formula & space group & system & method & remark & result \\
\hline
orthorhombic CuAgAl₂Te₄ & No. 39 & - & vdW-DF3-opt1 & doubtful: the gap is so narrow that the bands may be inverted & mean electron effective mass 0.09 electron masses \\
tetragonal La₅PSe₄ & No. 139 & - & r2SCAN+rVV10 & - & density 6.18 g/cm³; energy above competing phases 15 meV/atom; cohesive energy 5.76 eV/atom; states at Fermi level 0.53 per eV per atom \\
Ni2O(PO4) & I41/amd & - & hybrid DFT (HSE06) & - & calculated band gap 0.00 eV \\
monoclinic CsZrBS₄ & No. 11 & - & DFT (r2SCAN) & - & volume 23.3 Å³ per atom \\
cubic Mg₆HfS₈ & No. 225 & (210)-oriented surface, outermost layer Mg₄S₄, subsurface Mg₂HfS₄, from the bulk band edges & hybrid DFT (HSE06) & - & surface electron affinity 2.82 eV \\
tetragonal ordered Hf₀.₂Zr₀.₈Fe & No. 123 & - & DFT (r2SCAN) & - & calculated band gap with spin-orbit coupling 0.00 eV \\
cubic Cs₂MgSnBr₆ & No. 225 & - & r2SCAN+SOC & - & valence spin splitting 0.00 meV; valence spin splitting coefficient α 0.00 eV Å; conduction spin splitting 0.00 meV; conduction spin splitting coefficient α 0.00 eV Å \\
orthorhombic C₄H₆AgN₃ & No. 33 & - & r2SCAN+rVV10 & - & electron density of states mass 1.7 m_e; effective density of conduction states at 300 K 5.7e+19 per cm³; distance to the next conduction band 0.00 eV; hole mass 2.1 m_e; hole density of states mass 2.2 m_e; effective density of valence states at 300 K 7.9e+19 per cm³ \\
triclinic C₁₄H₂₈CoN₂O₁₆P₄ & No. 2 & - & r2SCAN+rVV10 & - & nearest neighbours (H–O) 0.97 Å; nearest neighbours (N–H) 1.03 Å; nearest neighbours (H–C) 1.08 Å; nearest neighbours (C–C) 1.39 Å; nearest neighbours (P–O) 1.50 Å; nearest neighbours (Co–O) 2.06 Å \\
triclinic Ag₂CuCdCl₆ & No. 1 & - & DFT (r2SCAN) & - & energy above hull 44 meV/atom; cohesive energy 2.70 eV/atom; density 4.43 g/cm³ \\
tetragonal ordered Mg₀.₄Cd₀.₆Se & No. 119 & +1% biaxial strain in the (001) plane, other dimensions held & DD-r2SCANH & - & calculated smallest direct gap 2.738 eV \\
orthorhombic BaRh₃BAs & No. 63 & - & DFT (r2SCAN) & - & unscreened plasma energy of free electrons 2.13 eV; least unscreened plasma energy over polarisations 1.46 eV; lowest plasmon 12.55 eV; sunlight absorbed by an opaque piece 49 %; daylight through a 10 nm film 25 %; width of hyperbolic range 0.00 eV \\